compound; functional; shortest film–substrate distance [Å]; interfacial dipole [eV]
hexagonal Sc₅Si₃(0001)/trigonal La₂O₃(0001) stack; r2SCAN+rVV10; 2.02; 1.41
AlB2-type YbSi₂(112̄0)/rhombohedral Bi₂Se₃(0001) stack; r2SCAN+rVV10; 2.96; -0.646
D03 LaMg₃(100)/tetragonal Bi₂O₂Se(112) stack; r2SCAN+rVV10; 2.23; -0.44
fcc Pb(111)/orthorhombic SrH₂(001) stack, coincidence cell 4; r2SCAN+rVV10; 2.25; 1.04